Task: estimate the r2SCAN+rVV10 with HSE06 band edges result for cubic MgO (100) on a tetragonal Ba3In2O6 (001) substrate.
Answer: hole barrier from MgO into Ba3In2O6 0.10 eV and electron barrier from Ba3In2O6 into MgO 4.68 eV

Q: What does r2SCAN+rVV10 give for Na2PuCdSb2 [Pmc21]?
A: The density of states at the Fermi level with spin-orbit coupling is 0.53 per eV per atom.

Task: estimate the r2SCAN+U result for Ba2Co2F11 [P32].
Answer: d ln μ/d ln V of the magnetic moment μ -0.01 and bulk modulus B 13.5 GPa

Task: estimate the r²SCAN result for PtIn5 [I4/mcm].
Answer: number of electrons in occupied 5d states per Pt atom 9.0, occupied Pt 5d band center relative to the Fermi level -3.79 eV, number of electrons in occupied 5s states per In atom 1.1, occupied In 5s band center relative to the Fermi level -5.44 eV, number of electrons in occupied 5p states per In atom 1.9 and occupied In 5p band center relative to the Fermi level -3.82 eV

Q: What does r2SCAN+rVV10 give for cubic ThGe (100) on a cubic MgS (100) substrate?
A: The closest atomic contact across the interface is 3.00 Å and the interfacial dipole is 0.35 eV.

Q: What does r2SCAN+U give for KZnMoF6 [Imma]?
A: The energy offset ΔE to the next same-spin valence band is 0.00 eV.

Q: What does r2SCAN+rVV10 give for Y6FeTe2 [P-62m]?
A: The closest Y–Fe contact distance is 2.84 Å and the closest Y–Te contact distance is 3.23 Å.

Task: estimate the r²SCAN result for Ca2ZnGe [P21/m].
Answer: imaginary part of the interband dielectric function at 0.5 eV 7.8, imaginary part of the interband dielectric function at 0.75 eV 12, imaginary part of the interband dielectric function at 1 eV 21, imaginary part of the interband dielectric function at 1.25 eV 28, imaginary part of the interband dielectric function at 1.5 eV 30 and imaginary part of the interband dielectric function at 2 eV 20

Task: estimate the r²SCAN result for NaSm3SiS7 [P63] (remark: signs depend on the cell's orientation).
Answer: bare electronic contribution to r33 -0.31 pm/V, bare electronic contribution to r13 -0.07 pm/V, bare electronic contribution to r41 0.00 pm/V and bare electronic contribution to r51 -0.07 pm/V

Task: estimate the r2SCAN+rVV10 with HSE06 band edges result for RuAl (110) on a BaO-terminated cubic perovskite-type BaZrO3 (001) substrate.
Answer: Schottky barrier to the conduction band 1.60 eV

Q: What does r²SCAN give for CaSi(PO4)2 [P-3]?
A: The electric field gradient V_zz at Ca is 1.05 ×10²¹ V/m², the asymmetry parameter of the electric field gradient at Ca is 0.00, the Ca quadrupolar coupling magnitude is 1.04 MHz, the max. NQR freq. (Ca) is 0.222 MHz, the electric field gradient V_zz at Si is -0.083 ×10²¹ V/m² and the asymmetry parameter of the electric field gradient at Si is 0.00.

Q: What does PBEsol+DMFT give for Y2NiZnSi2 [Pmm2] (P = 2.5 GPa)?
A: The highest long-lived on-site d-electron moment in the paramagnetic (PM) phase is 0.058 μB, the largest unscreened (instantaneous) d-shell local moment is 0.990 μB and the quasiparticle mass enhancement is 1.066.